HSE06+SOC predicts that CB electrons in magnesium beryllium telluride (MgBeTe₂) (Pmn2₁, orthorhombic) has a highest power factor normalised by the relaxation time at room temperature of 6.0 ×10¹⁰ W/(m K² s), a highest power factor normalised by the relaxation time at 600 K of 20 ×10¹⁰ W/(m K² s) and a highest power factor normalised by the relaxation time at 900 K of 39 ×10¹⁰ W/(m K² s).

HSE06+SOC predicts that CB electrons in lithium tantalum niobium oxide (Li₄TaNb₃O₁₂) (R3, rhombohedral) has a highest power factor normalised by the relaxation time at room temperature of 25 ×10¹⁰ W/(m K² s), a highest power factor normalised by the relaxation time at 600 K of 41 ×10¹⁰ W/(m K² s) and a highest power factor normalised by the relaxation time at 900 K of 44 ×10¹⁰ W/(m K² s).

r2SCAN+SOC predicts that holes in Cu₃SbS₃ (P2₁2₁2₁, orthorhombic) (remark: The undoped crystal's own electrons and holes change the coefficient by 10 μV/K or more up to 10¹⁸ per cm³ at 900 K, and the second set's often at heavier doping and lower temperature too. Those values hang on the gap, and on giving electrons and holes the same relaxation time. r2SCAN usually makes a gap too narrow. HSE06 gives these bands a gap of 1.93 eV) has a highest power factor normalised by the relaxation time at room temperature of 8.0 ×10¹⁰ W/(m K² s), a highest power factor normalised by the relaxation time at 600 K of 17 ×10¹⁰ W/(m K² s) and a highest power factor normalised by the relaxation time at 900 K of 20 ×10¹⁰ W/(m K² s).

r2SCAN+SOC gives holes in double perovskite Sr₂MgMoO₆ (I4/m, tetragonal) a highest power factor normalised by the relaxation time at room temperature of 30 ×10¹⁰ W/(m K² s), a highest power factor normalised by the relaxation time at 600 K of 54 ×10¹⁰ W/(m K² s) and a highest power factor normalised by the relaxation time at 900 K of 64 ×10¹⁰ W/(m K² s).

r2SCAN+SOC gives electrons in La3Y13O24 (C2) a highest power factor normalised by the relaxation time at room temperature of 3.1 ×10¹⁰ W/(m K² s), a highest power factor normalised by the relaxation time at 600 K of 7.6 ×10¹⁰ W/(m K² s) and a highest power factor normalised by the relaxation time at 900 K of 11 ×10¹⁰ W/(m K² s).

HSE06 predicts that holes in NdCuOTe (P4/nmm, tetragonal) has a highest power factor normalised by the relaxation time at room temperature of 22 ×10¹⁰ W/(m K² s), a highest power factor normalised by the relaxation time at 600 K of 46 ×10¹⁰ W/(m K² s) and a highest power factor normalised by the relaxation time at 900 K of 65 ×10¹⁰ W/(m K² s).

HSE06+SOC predicts that CB electrons in silver aluminum selenide (AgAl₅Se₈) (P4̄2m, tetragonal) has a maximum S²σ/τ at room temperature for abs(S) ≥ 100 μV/K of 4.5 ×10¹⁰ W/(m K² s) and a maximum S²σ/τ at 600 K for abs(S) ≥ 100 μV/K of 23 ×10¹⁰ W/(m K² s).

r2SCAN+SOC gives CB electrons in YScTeO₆ (P3̄1c, trigonal) a highest power factor normalised by the relaxation time at room temperature of 17 ×10¹⁰ W/(m K² s), a highest power factor normalised by the relaxation time at 600 K of 35 ×10¹⁰ W/(m K² s) and a highest power factor normalised by the relaxation time at 900 K of 42 ×10¹⁰ W/(m K² s).